Compound & Space group & Theory & Remark & Result \\
\hline
AlBN2 & P-6m2, no. 187 & PBE+rVV10L & - & cell volume V (Z = 1) 51.14 Å³; volume per atom 12.78 Å³ \\
LiRuF6 & R-3, no. 148 & r²SCAN & - & cell volume V (hexagonal axes, 24 atoms) 295.8 Å³ \\
AuPt2Zn & P4/mmm, no. 123 & HSE & - & cell volume V (Z = 1) 61.59 Å³; volume per atom 15.40 Å³ \\
BaTiOF4 & Pbcn, no. 60 & HSE & - & cell volume V (28 atoms) 440.4 Å³ \\
AlGaSeS & Pm, no. 6 & LDA & - & cell volume V 179.0 Å³; number of atoms in the cell 8; volume per atom 22.38 Å³ \\
In3Al2Ga2N2As5 & Cm, no. 8 & PET-OMat-S (machine-learned potential) & - & cell volume V (Z = 2) 606.8 Å³; volume per atom 21.67 Å³ \\
Cs2CdH4 & I4/mmm & r²SCAN & - & cell volume V (Z = 2) 286.5 Å³; volume per atom 20.46 Å³ \\
Na3SbF6 & R3, no. 146 & SevenNet-l3i5 (machine-learned potential) & - & cell volume V (hexagonal axes) 461.5 Å³; number of atoms in the cell 30 \\
Th2CeO6 & Immm, no. 71 & MACE-MPA-0 (machine-learned potential) & - & cell volume V 258.8 Å³; number of atoms in the cell 18 \\
Sr2HfTiO6 & Amm2, no. 38 & SevenNet-0 (machine-learned potential) & - & cell volume V 269.1 Å³; number of formula units Z 2; volume per atom 13.45 Å³ \\
ScZnAlO4 & R3m & GGA-PBEsol & - & cell volume V (hexagonal axes) 225.7 Å³; number of atoms in the cell 21 \\
Al5Si & P-62m, no. 189 & AM05 & - & cell volume V (Z = 1) 94.34 Å³ \\
Mg2HfO4 & Fd-3m & PET-MAD-S 1.6 (machine-learned potential) & - & cell volume V (56 atoms) 634.4 Å³ \\
marcasite-type RuAs2 & Pnnm, no. 58 & r2SCAN+rVV10 & - & cell volume V 100.3 Å³; number of formula units Z 2 \\
CsLiMoO4 & F-43m, no. 216 & RPBE & - & cell volume V (Z = 4) 655.3 Å³ \\
CuAl & P4/mmm & EAM (force field) & doubtful: it relaxed to a cell whose proportions differ from the given one's by over 8% & cell volume V 25.24 Å³; number of atoms in the cell 2 \\
WMoC2 & P-6 & GGA-PBEsol & - & cell volume V 130.8 Å³; number of formula units Z 3 \\
BaSrPF & P4/nmm, no. 129 & r²SCAN & - & cell volume V (8 atoms) 222.8 Å³ \\
Ga2AlAs3 & I-4m2, no. 119 & r²SCAN & - & cell volume V (Z = 2) 274.0 Å³ \\
Hg3S2Se & R3m & HSE & - & cell volume V (hexagonal axes) 975.5 Å³; number of formula units Z 6; volume per atom 27.10 Å³ \\
ZrS & P4/nmm, no. 129 & GGA-PBE & - & cell volume V (4 atoms) 71.97 Å³ \\
Ag6ZnSn & Amm2, no. 38 & r²SCAN & - & cell volume V (Z = 2) 282.9 Å³ \\
Y2SiSe & R-3m & HSE & - & cell volume V (hexagonal axes, 12 atoms) 297.0 Å³ \\
Ta2Cr3C2N3 & P3m1, no. 156 & MACE-MPA-0 (machine-learned potential) & - & cell volume V (Z = 1) 95.52 Å³ \\
CoIr2Pd3 & R32, no. 155 & HSE & doubtful: the cell isn't fully relaxed & cell volume V (hexagonal axes, Z = 3) 258.4 Å³ \\
orthorhombic SiSe2 & - & r2SCANh & - & cell volume V (12 atoms) 367.3 Å³; volume per atom 30.61 Å³ \\
CdB4Sn & Pmmm, no. 47 & PET-MAD-S 1.6 (machine-learned potential) & doubtful: it relaxed to a cell whose proportions differ from the given one's by over 8% & cell volume V (Z = 1) 71.22 Å³; volume per atom 11.87 Å³ \\
TlAlSiO4 & Pnma, no. 62 & r²SCAN & - & cell volume V (28 atoms) 421.7 Å³ \\
InAuAgSb & P3m1, no. 156 & r²SCAN & - & cell volume V (4 atoms) 92.44 Å³ \\
Ba2Ca2SbBiS & I4mm, no. 107 & r²SCAN & - & cell volume V 505.1 Å³; number of atoms in the cell 14; volume per atom 36.08 Å³ \\
Ag3PS4 & I-42m, no. 121 & r²SCAN & - & cell volume V 345.9 Å³; number of atoms in the cell 16 \\
Cs2Ba3Bi4 & Pnma & r2SCAN+rVV10 & - & cell volume V 1620 Å³; number of atoms in the cell 36 \\